Q: What does PET-OMat-S (machine-learned potential) give for Li2CuSn (#216)?
A: The longitudinal speed of sound in a polycrystal is 4.319 km/s, the transverse speed of sound in a polycrystal is 2.489 km/s and the elastic Debye temperature is 329.5 K.

Q: What does HSE06 give for cesium hexachloroantimonate (#15)?
A: The calculated least direct gap is 3.41 eV.

Q: What does r2SCAN+rVV10 give for PdGeS3 (#12)?
A: The density is 4.27 g/cm³, the energy above competing phases is -1 meV/atom and the cohesive energy is 3.98 eV/atom.
In experiments on PdGeS3 (monoclinic), the density is 4.298 g/cm³ (X-ray density).

Task: estimate the r2SCAN result for Na3Au2O4F (#12).
Answer: density 6.85 g/cm³, energy above competing phases 24 meV/atom and cohesive energy 3.52 eV/atom

Task: estimate the isotropic Eliashberg theory in PBEsol result for YCuPb (#186).
Answer: superconducting temperature by isotropic Eliashberg theory 0.0 K

Q: What does r2SCAN give for SrAl4 (#139)?
A: The volume is 22.1 Å³/atom.

Task: estimate the PBEsol+DMFT at 600 K result for Ti3S2Br6 (#164) (double counting: following, kelvin: 600).
Answer: magnetic ions' share of the states at the poorer edge of the gap by DMFT, taken as 0 if there is no gap or a wide band sets it 0.0 %

Task: estimate the r2SCANh result for La2Nb2N5F (Cm).
Answer: volume 13.7 Å³/atom